Computed values

In1 Pd1 Ti1 in Cmcm
functional: PBEsol+DMFT
γ_el: 11.772 mJ/(mol K²)

As1 Os1 Zr1 in P6̄2m
functional: DFT (r2SCAN)
E_hull: 171 meV atom⁻¹
cohesive energy of the solid: 6.28 eV per atom
DOS at the Fermi level: 0.70 per eV per atom
bare electronic specific heat coefficient γ: 4.95 mJ/(mol K²)
calculated density: 11.93 g/cm³
ΔH_f (incl. SOC): -0.704 eV per atom